{"formula": "Ti₄C₂O(0 0 1) surface", "sg": "C2/m", "case": "9.2 Å film", "xc": "DFT (PBEsol)", "work function [eV]": 4.42}
{"formula": "Ti₅Ga₃(101̄1) surface", "sg": "P6₃/mcm", "case": "Ti termination above Ga", "xc": "r2SCAN meta-GGA", "work function [eV]": 3.79}
{"formula": "YGe₃(1 3 1) surface", "sg": "Cmcm", "xc": "DFT-LDA", "work function [eV]": 4.14}
{"formula": "Sc₃Zr₂N₄(101̄7) surface", "sg": "R3̄m", "xc": "r2SCAN meta-GGA", "work function [eV]": 2.66}
{"formula": "CaNi₂Ge₂(1 0 1) surface", "sg": "I4/mmm", "case": "Ca termination above Ni", "xc": "r2SCAN meta-GGA", "work function [eV]": 2.35}
{"formula": "RbCo₃O₆", "case": "(010) thin film, about 13 Å thick (on the ordered crystal's own axes)", "xc": "HSE06 hybrid DFT", "remark": "doubtful", "work function [eV]": 6.16}
{"formula": "orthorhombic calcium ferrate(IV)", "case": "(0 0 1) slab", "xc": "r2SCAN meta-GGA", "work function [eV]": 5.71}
{"formula": "Sr₂NiPt₃Al₄(1 0 1) surface", "sg": "P4̄m2", "case": "half a plane of Sr termination above PtAl", "xc": "r2SCAN meta-GGA", "work function [eV]": 2.93}
{"formula": "Ba3InO", "sg": "Pm-3m", "case": "(111) surface, ending in Ba3In over O", "xc": "r2SCAN+rVV10", "work function [eV]": 2.92}
{"formula": "PdZn₃(1 1 1) surface", "sg": "Pm3̄m", "case": "4.4 Å film", "xc": "DFT-LDA", "work function [eV]": 4.74}
{"formula": "PrAgSb2", "sg": "P4/nmm", "case": "(100) surface, 6.5 Å film", "xc": "DFT (PBEsol)", "work function [eV]": 4.08}
{"formula": "Y₁₆AgZn₇S₃₂(1 0 0) surface", "sg": "P4̄3m", "xc": "r2SCAN meta-GGA", "work function [eV]": 5.79}
{"formula": "ScPtGe(1 0 1) surface", "sg": "Pnma", "case": "Sc₂PtGe termination above Pt", "xc": "r2SCAN meta-GGA", "work function [eV]": 3.68}
{"formula": "Ta5C4S2", "sg": "R-3m", "case": "(0001) surface", "xc": "r2SCAN+D4", "work function [eV]": 5.97}
{"formula": "Nb4GaC2", "sg": "P63/mmc", "case": "(20-21) surface", "xc": "r2SCAN meta-GGA", "work function [eV]": 4.06}
{"formula": "LaIrPdGa2", "sg": "P4/nmm", "case": "(100) surface, 6.4 Å film", "xc": "MS0", "work function [eV]": 3.87}